According to r2SCAN, rhombohedral Er2Rh3Ge [R-3m] (remark: metallic, and in good metals electrons carry most of the heat) has a B/G of 2.63, a vl of 4.50 km s⁻¹, a speed of sound (transverse waves) of 2.26 km s⁻¹, a Debye velocity of 2.54 km s⁻¹, a Debye characteristic temperature of 292 K and a glass limit of κ_lat of 0.75 W/m-K.
According to r2SCAN, hexagonal SmZn5 [P6/mmm] has a Sm 5d orbital occupancy per atom of 3.0, an occupied Sm 5d band center relative to the Fermi level of -2.17 eV, a Zn 3d orbital occupancy per atom of 10 and an occupied Zn 3d band center relative to the Fermi level of -7.69 eV.
According to r2SCAN, tetragonal VRu2Rh [P4/mmm] has a NN Ru–Ru separation of 2.66 Å and a first-neighbor distance r(V–Rh) of 2.66 Å.
At the r2SCAN level, Rh3Ga4 [R-3m] shows a D(EF) of 0.45 per eV per atom.
According to r2SCAN, Pd5Zn2 [C2/c] has a colour parameter L* of 82, an a* of 0.00, a b* coordinate in CIELAB colour space of 4 and a CIELAB chroma C* of 4.
According to r2SCAN, NaSrAsO4 [Pnma] has an As 4s orbital occupancy per atom of 0.5, a mean energy of the filled arsenic 4s states measured from the valence band edge of -7.27 eV, an As 4p orbital occupancy per atom of 1.2, a mean energy of the filled arsenic 4p states measured from the valence band edge of -3.80 eV, an O 2p orbital occupancy per atom of 5.1 and a mean energy of the filled oxygen 2p states measured from the valence band edge of -1.53 eV.
At the r2SCAN level, DyNbO4 [C2/c] (at 600 K) shows a κL of 2.7 W/m-K, a lattice thermal conductivity without isotope scattering of 2.7 W/m-K, a phonon thermal conductivity κph in grains of size 100 nm of 2.4 W/m-K, a lattice heat diffusivity of 0.88 mm²/s, a volumetric heat capacity at constant volume of 3.12 MJ/(m³ K) and an anharmonic phonon linewidth as a percentage of phonon frequency (weighted by heat capacity) of 5.1.
At the r2SCAN level, tetragonal Nb2CrFe [P4/mmm] shows a magnetic transition temperature (MFA) of 641 K and a paramagnetic Curie–Weiss temperature of 625 K.
At the r2SCAN+rVV10 with HSE06 band edges level, Hf-site Nb (Nb_Hf) in monoclinic Hf2TiS6 [C2/m] (in the growth that favours it most) shows a defect formation energy at mid-gap of 0.34 eV.
At the r2SCAN+rVV10 level, triclinic C20H14N4O4 [P-1] shows an average Bader volume of C of 10.0 Å³, an average Bader volume of H of 6.2 Å³, an average Bader volume of O of 16.9 Å³ and an average Bader volume of N of 11.6 Å³.
At the r2SCAN+rVV10 with HSE06 band edges level, orthorhombic P2O5(100) on a cubic PbSe(110) substrate shows a VBO (P2O5 − PbSe) of -6.25 eV.
According to r2SCAN, monoclinic Ca3AgIn3 [C2/m] has a Ca 3d contribution to N(EF) in states per eV per Ca atom of 0.35, an Ag 4d contribution to N(EF) in states per eV per Ag atom of 0.051, an In 5s contribution to N(EF) in states per eV per In atom of 0.040 and an In 5p contribution to N(EF) in states per eV per In atom of 0.61.
At the r2SCAN level, tetragonal Hf2Hg [I4/mmm] shows a colour parameter L* of 75, an a* of 1, a b* coordinate in CIELAB colour space of -4 and a CIELAB chroma C* of 4.
According to r2SCAN, orthorhombic aluminium tungstate has an E_f of -2.59 eV/atom.
According to r2SCAN+SOC, LiYbRhSb [F-43m] (remark: 4f moments left out) has a net spin moment of 0.01 Bohr magnetons per atom.
At the r2SCAN with spin–orbit coupling level, CB electrons in calcite-type scandium orthoborate shows a Seebeck coefficient α for a doping density of 1e+18/cm³ at 900 K of -792 uV/K, a Seebeck coefficient α for a doping density of 1e+19/cm³ at 900 K of -593 uV/K, a Seebeck coefficient α for a doping density of 1e+20/cm³ at 900 K of -396 uV/K and a Seebeck coefficient α for a doping density of 1e+21/cm³ at 900 K of -206 uV/K.